Simulation summary

monoclinic ordered Na₁.₅Li₀.₅PuO₃ (C2/m) was studied in r²SCAN, where its electron mass 6° off the a-axis equals 3.6 m_e and its electron mass 6° off the ab-plane normal equals 34 m_e.

Within r2SCAN+U, monoclinic O4 V1 Zn2 (C2/m) is found to have an electron mass 8° off the ab-plane normal of 2.2 m_e, an electron effective mass along the b axis of 3.4 m_e and an electron mass 8° off the a-axis of 14 m_e.